DFT results

Q: What does PET-OMAD-S (machine-learned potential) give for Ga2NP in R-3m, rhombohedral?
A: The volume of the conventional unit cell (hexagonal axes, Z = 3) is 153.9 Å³.

Task: estimate the PBE+U result for the calcium lutetium nickel oxide Ca2LuNi3O7 in Pmmm, orthorhombic.
Answer: volume of the conventional unit cell 158.6 Å³ and number of atoms in the cell 13

Q: What does GGA-PBE give for intermetallic LuMn4FeAl7 in Imm2, orthorhombic?
A: The volume of the conventional unit cell is 379.3 Å³, the number of atoms in the cell is 26 and the volume per atom is 14.59 Å³.

Task: estimate the LAK result for the copper antimonide Cu2Sb in Fm-3m, cubic.
Answer: volume of the conventional unit cell 232.4 Å³ and number of atoms in the cell 12

Q: What does r²SCAN+rVV10 give for C13H15Fe2O6PS2 in P-1?
A: The volume of the conventional unit cell (Z = 2) is 836.2 Å³.

Q: What does r²SCAN+U give for the potassium vanadium oxide KV3O7 in Pmmn, orthorhombic?
A: The volume of the conventional unit cell is 328.0 Å³ and the number of atoms in the cell is 22.

Q: What does PBE+D3(BJ) give for the niobium molybdenum sulfide NbMoS4 in P-6m2, hexagonal?
A: The volume of the conventional unit cell is 107.5 Å³ and the number of formula units Z is 1.

Task: estimate the LDA result for Cu in Fm-3m.
Answer: volume of the conventional unit cell (4 atoms) 43.77 Å³

Q: What does GGA-PBEsol give for CdHg2Se3 in P3m1?
A: The volume of the conventional unit cell (6 atoms) is 172.6 Å³.

Q: What does r²SCAN+rVV10 give for TlSe-type InS2Tl?
A: The volume of the conventional unit cell is 404.6 Å³, the number of atoms in the cell is 16 and the volume per atom is 25.29 Å³.

Task: estimate the r²SCAN+rVV10 result for NaPS2Sc2 in R-3m, rhombohedral.
Answer: volume of the conventional unit cell (hexagonal axes, Z = 3) 354.8 Å³

Q: What does GGA-PBE give for the calcium chloride CaCl2 in Fm-3m, cubic?
A: The volume of the conventional unit cell is 306.6 Å³ and the number of formula units Z is 4.

Task: estimate the r²SCAN result for ScMn6Ge6 in P6/mmm.
Answer: volume of the conventional unit cell (Z = 1) 184.0 Å³

Task: estimate the GGA-PBEsol result for Al4BAs3Sb2 in R3m.
Answer: volume of the conventional unit cell (hexagonal axes) 704.0 Å³ and number of atoms in the cell 30

Q: What does r²SCAN give for NbMoS3 in P21/m?
A: The volume of the conventional unit cell is 173.8 Å³, the number of atoms in the cell is 10 and the volume per atom is 17.38 Å³.

Q: What does GFN1-xTB (tight binding) give for S3SeTiW in P3m1, trigonal?
A: The volume of the conventional unit cell (Z = 1) is 103.6 Å³.